Computed values

| Compound | Space group | Theory | Result |
|---|---|---|---|
| V3Zn6Al2Ga | C2/m | HSE06 hybrid DFT | unit-cell volume 333.9 Å³; number of formula units Z 2; volume per atom 13.91 Å³ |
| HgSnS2 | P4/mmm | PW91 | cell volume 90.84 Å³; number of formula units Z 1 |
| Y4Ru3Ag | P4/mmm | r2SCAN meta-GGA | unit cell volume (Z = 1) 165.0 Å³; volume per atom 20.63 Å³ |
| Sc$_{3}$Rh$_{5}$B$_{2}$ | #127 | r2SCAN meta-GGA | volume of the conventional unit cell 275.8 Å³; number of formula units Z 2 |
| SiO$_{2}$ | #9 | DFT (PBEsol) | cell volume V (24 atoms) 371.9 Å³ |
| AgTaO3 | R3c | MS2 | volume of the conventional unit cell (hexagonal axes) 360.9 Å³; number of atoms in the cell 30 |
| HfZrSnS$_{6}$ | #156 | r2SCAN+D3(BJ) | unit-cell volume (9 atoms) 203.5 Å³ |
| ZnCdTe$_{2}$ | #8 | DFT (PBEsol) | volume of the conventional unit cell 494.0 Å³; number of formula units Z 4 |